Simulation summary

Ca3RuO6 (R-3) was studied in r2SCAN, where its energy above hull equals 10 meV/atom, its cohesive energy equals 5.37 eV/atom, its states at Fermi level equals 0.48 per eV per atom, its unenhanced Sommerfeld coefficient equals 11.4 mJ/(mol K²) and its density equals 3.86 g/cm³. BaTa2O6 (Pbam) was studied in r2SCAN, harmonic, where its ratio of the lowest phonon gap's upper edge to its lower (1 if there is no gap) by r2SCAN equals 1.01, its zero-point energy by r2SCAN equals 63.7 meV per atom and its vibrational entropy at 298 K by r2SCAN equals 199.8 J/(mol K).